Computed values

formula	space group	method	result
La6GeBi2Te3	C2/m	r²SCAN+rVV10	centre of gravity of the occupied Te 5s states with respect to the Fermi energy -11.97 eV; number of 5p electrons per tellurium atom in filled states 4.4; centre of gravity of the occupied Te 5p states with respect to the Fermi energy -3.73 eV
La2CuS4	P21/m	r²SCAN	centre of gravity of the occupied S 3p states with respect to the Fermi energy -3.26 eV
BaYNiS3	Cmcm	r²SCAN	centre of gravity of the occupied S 3p states with respect to the Fermi energy -3.72 eV
U3ScSb5	P63/mcm	r²SCAN+rVV10	centre of gravity of the occupied Sb 5s states with respect to the Fermi energy -9.54 eV; number of 5p electrons per antimony atom in filled states 3.4; centre of gravity of the occupied Sb 5p states with respect to the Fermi energy -2.85 eV
SnIrS3	P21/m	r²SCAN+rVV10	centre of gravity of the occupied S 3p states with respect to the Fermi energy -4.06 eV
Yb3InC	Pm-3m	r²SCAN	centre of gravity of the occupied In 5p states with respect to the Fermi energy -1.06 eV; number of 2p electrons per carbon atom in filled states 3.2; centre of gravity of the occupied C 2p states with respect to the Fermi energy -1.74 eV
KAgPaSe4	P21/m	r²SCAN+rVV10	centre of gravity of the occupied Pa 5f states with respect to the Fermi energy -1.88 eV; number of 4p electrons per selenium atom in filled states 4.4; centre of gravity of the occupied Se 4p states with respect to the Fermi energy -3.02 eV
NbVCTe2	P3m1	r²SCAN+rVV10	centre of gravity of the occupied Te 5s states with respect to the Fermi energy -11.54 eV; number of 5p electrons per tellurium atom in filled states 4.1; centre of gravity of the occupied Te 5p states with respect to the Fermi energy -3.38 eV
BaLa4S6	Cmcm	r²SCAN+rVV10	centre of gravity of the occupied S 3p states with respect to the Fermi energy -3.90 eV
SmAgAs2	Pnma	r²SCAN	centre of gravity of the occupied As 4p states with respect to the Fermi energy -2.84 eV
CsAg2MoCl8	P-1	r²SCAN+U+rVV10	centre of gravity of the occupied Cl 3p states with respect to the Fermi energy -2.64 eV
Mn5GaSe8	F-43m	r²SCAN	centre of gravity of the occupied Se 4p states with respect to the Fermi energy -3.12 eV
PrTe2Se	Cmcm	r²SCAN+rVV10	centre of gravity of the occupied Se 4p states with respect to the Fermi energy -2.72 eV
AuSi2As4	I-42m	r²SCAN	centre of gravity of the occupied As 4p states with respect to the Fermi energy -3.83 eV
Y8Ge3CTe4	R-3m	r²SCAN+rVV10	centre of gravity of the occupied C 2p states with respect to the Fermi energy -1.46 eV; number of 5s electrons per tellurium atom in filled states 1.6; centre of gravity of the occupied Te 5s states with respect to the Fermi energy -11.60 eV; number of 5p electrons per tellurium atom in filled states 4.6; centre of gravity of the occupied Te 5p states with respect to the Fermi energy -3.21 eV